Calculated properties

Crystal  Symmetry  Theory  Result
Hf5AgBi3  #193  r²SCAN  net magnetic moment 0.00 μB per formula unit
TiAlSi2  #139  PBE  magnetic moment 0.00 μB/formula unit